r2SCAN+rVV10 run on C10H6Br2Cl2CuI2N2 [C2/c, #15] finished: unit cell volume = 1590 Å³, number of formula units Z = 4, volume per atom = 15.90 Å³
PET-MAD-S 1.6+D3(BJ) (machine-learned potential) run on In4TeSe2S [P3m1, #156] finished: unit cell volume = 238.7 Å³, number of formula units Z = 1
PET-OMat-S (machine-learned potential) run on GaInAsSb [Pmm2, #25] finished: unit cell volume = 119.5 Å³, number of atoms in the cell = 4, volume per atom = 29.86 Å³
r2SCAN0 run on BaBeF4 (barium beryllium fluoride) [I41/a, #88] finished: unit cell volume (24 atoms) = 331.4 Å³, volume per atom = 13.81 Å³